formula & space group & functional & remark & result \\
\hline
orthorhombic In$_{2}$TiO$_{5}$ & Cmcm & HSE06 hybrid DFT & - & net magnetic moment per formula unit 0.00 μB \\
monoclinic NiSbF$_{5}$ & C2/c & r2SCAN+U & - & net magnetic moment per formula unit 0.00 μB \\
orthorhombic RaTiS$_{3}$ & Cmc2$_{1}$ & r2SCAN+rVV10 & - & total spin moment per formula unit 0.00 μB \\
tetragonal RhAg$_{5}$ & P4/mmm & r2SCAN meta-GGA & another spin order may be lower & magnetic moment 0.82 μB/formula unit \\
hexagonal MgMo$_{2}$C$_{3}$ & P6$_{3}$/mmc & DFT (PBEsol) & - & net magnetic moment 0.00 μB per formula unit \\
rhombohedral Na$_{3}$Cu$_{3}$P$_{2}$ & R-3m & r2SCAN meta-GGA & - & magnetic moment 0.00 μB/formula unit \\
LaCo4Zn & P-6m2 & optB88-vdW & - & magnetic moment per formula unit 4.22 μB \\
rhombohedral WMn$_{3}$Si$_{4}$ & R3 & r2SCAN meta-GGA & - & magnetic moment 7.21 μB/formula unit \\
tetragonal CaLaMnO$_{4}$ & P4/nmm & r2SCAN+U+rVV10 & - & total spin moment 0.00 μB per formula unit \\
monoclinic Na$_{3}$CrB$_{2}$O$_{6}$ & P2$_{1}$/c & r2SCAN meta-GGA & another spin order may be lower & magnetic moment 3.0 μB per formula unit \\
monoclinic Ca$_{3}$LaCr$_{2}$Ti$_{2}$O$_{12}$ & Pm & r2SCAN meta-GGA & - & net moment 0.00 μB per formula unit \\
tetragonal FePtNi & I4mm & DFT (PBEsol) & another spin order may be lower & magnetic moment 3.91 μB per formula unit \\
rhombohedral ZrTaN$_{2}$ & R-3m & r2SCAN meta-GGA & - & net moment 0.00 μB per formula unit \\
cubic Ge$_{23}$RuN$_{32}$ & P-43m & r2SCANh & - & total magnetic moment per formula unit 0.00 μB \\
Sr3ZrIrO7 & I4mm & HSE06 hybrid DFT & another spin order may be lower & magnetic moment per formula unit 1.00 μB \\
CaMg2P2 & P-3m1 & r2SCAN meta-GGA & - & magnetic moment 0.00 μB/formula unit \\